crystal; space group; method; result
N5Sc4Y; #2; r²SCAN; unit-cell volume (Z = 2) 241.0 Å³
Cu2NbTi3; #123; PET-OMat-S (machine-learned potential); "unit cell volume 93.59 Å³; number of atoms in the cell 6"